Y in place of Ni at the interface of NiSi(001) on Si(001), 1.12×10¹⁴ per cm² by r2SCAN (remark: another sort of site lies lower; the contact is strongly strained; an idealized interface; this method failed its lab check) => segregation energy (from the interior of NiSi) -3.10 eV